Calculations on AlLuBr5Cl in P1, No. 1 with rVV10 yield a volume of the conventional unit cell of 235.4 Å³ and a number of formula units Z of 1.
With r²SCAN, we obtain for Ni3Sb in Cmcm, No. 63 a volume of the conventional unit cell (Z = 4) of 212.5 Å³.